{"formula": "Ti2HfCN2", "sg": "P3m1, no. 156", "xc": "vdW-DF-cx", "cell volume V (Z = 1) [Å³]": 62.50}
{"formula": "RuO2", "sg": "Pa-3, no. 205", "xc": "SevenNet-0 (machine-learned potential)", "unit cell volume (Z = 4) [Å³]": 117.5, "volume per atom [Å³]": 9.791}
{"formula": "Zr3MoW2Si3", "sg": "Amm2, no. 38", "xc": "HSE06", "volume of the conventional unit cell (Z = 2) [Å³]": 299.2}
{"formula": "Ti2CrB2", "sg": "P4/mbm, no. 127", "xc": "PBE", "volume of the conventional unit cell (10 atoms) [Å³]": 107.0}
{"formula": "VPtS4", "sg": "P2/m, no. 10", "xc": "PBE+D3(BJ)", "unit cell volume (6 atoms) [Å³]": 104.1}
{"formula": "Mn2InN", "sg": "P6_3/mmc, no. 194", "xc": "SevenNet-0 (machine-learned potential)", "remark": "not the ground state", "unit cell volume [Å³]": 99.77, "number of atoms in the cell": 8, "volume per atom [Å³]": 12.47}
{"formula": "Pb2ZrSnO6", "sg": "Pmm2", "xc": "SevenNet-0 (machine-learned potential)", "cell volume V [Å³]": 147.3, "number of formula units Z": 1}
{"formula": "CsYSn2O6", "sg": "I-42m, no. 121", "xc": "SevenNet-l3i5 (machine-learned potential)", "volume of the conventional unit cell [Å³]": 281.1, "number of formula units Z": 2, "volume per atom [Å³]": 14.06}